{"formula": "LuSiO3", "sg": "P41212", "xc": "r²SCAN", "volume of the unit cell [Å³]": 489.6, "number of formula units Z": 8, "volume per atom [Å³]": 12.24}
{"formula": "Ti2IrAg", "sg": "P4/mmm", "xc": "GGA-PBEsol", "conventional cell volume [Å³]": 61.94, "number of formula units Z": 1}
{"formula": "titanite-type CaAlSiO4F", "xc": "r²SCAN", "unit-cell volume (Z = 4) [Å³]": 344.3, "volume per atom [Å³]": 10.76}
{"formula": "Ba3P6O6N8", "sg": "P-3", "xc": "HSE", "cell volume V (23 atoms) [Å³]": 302.4}
{"formula": "Pb3HgTe4", "sg": "Cmmm", "xc": "GFN1-xTB (tight binding)", "unit cell volume (16 atoms) [Å³]": 471.7, "volume per atom [Å³]": 29.48}
{"formula": "La2PdSb2", "sg": "P-4m2", "xc": "r2SCAN+rVV10", "unit cell volume [Å³]": 148.9, "number of formula units Z": 1}
{"formula": "ScTaN2", "sg": "P63/mmc", "xc": "GGA-PBEsol", "unit-cell volume (8 atoms) [Å³]": 84.64}
{"formula": "MgCd2Te3", "sg": "Cmc21", "xc": "r²SCAN", "cell volume [Å³]": 834.6, "number of formula units Z": 4}
{"formula": "CsTmHgS3", "sg": "Cmcm", "xc": "r2SCAN+rVV10", "cell volume V [Å³]": 659.5, "number of atoms in the cell": 24}
{"formula": "BeCu2Br4", "sg": "I-42m", "xc": "MACE-MPA-0 (machine-learned potential)", "cell volume V [Å³]": 352.6, "number of atoms in the cell": 14, "volume per atom [Å³]": 25.19}
{"formula": "LuCuS2", "sg": "P3m1", "xc": "HSE", "volume of the unit cell [Å³]": 79.68, "number of formula units Z": 1}
{"formula": "MgNiO2", "sg": "P4/mmm", "xc": "r2SCAN+U", "unit-cell volume (Z = 1) [Å³]": 36.72}
{"formula": "CoNi2Cu2", "sg": "P-3m1", "xc": "MACE-MPA-0 (machine-learned potential)", "volume of the conventional unit cell (5 atoms) [Å³]": 56.79}
{"formula": "MgZnCdO3", "sg": "Cm", "xc": "r²SCAN", "conventional cell volume [Å³]": 316.2, "number of formula units Z": 4}
{"formula": "ScMgBe2B8", "sg": "Amm2", "xc": "r²SCAN", "unit cell volume [Å³]": 202.3, "number of atoms in the cell": 24}
{"formula": "ilmenite CdTiO3", "sg": "R-3", "xc": "PET-OMAD-S (machine-learned potential)", "unit cell volume (hexagonal axes, Z = 6) [Å³]": 351.8}